Q: What does r2SCAN+rVV10 give for CsMnP2S7 (No. 5)?
A: The site moments (Mn) is 3.69 μB.

Task: estimate the r2SCAN result for FrLiCmO3 (No. 63).
Answer: site moments (Cm) 5.80 μB

Task: estimate the r2SCAN+rVV10 result for TlZnPuS3 (Cmcm).
Answer: site moments (Pu) 4.73 μB

Task: estimate the r2SCAN result for KPdU2S4 (No. 63).
Answer: site moments (Pd) -0.10 μB and site moments (U) 2.27 μB

Q: What does r2SCAN give for KMnUS3 (No. 63)?
A: The site moments (Mn) is 3.85 μB and the site moments (U) is -2.26 μB.

Task: estimate the r2SCAN result for Rh3PdPt12 (No. 123).
Answer: site moments (Pd) 0.34 μB

Task: estimate the r2SCAN result for Ti3Mn2Ga3 (No. 189).
Answer: site moments (Ti) -0.66 μB, site moments (Mn) 2.94 μB and site moments (Ga) 0.03 μB

Q: What does r2SCAN give for Li2ScNpF8 (No. 5)?
A: The site moments (Np) is 3.45 μB.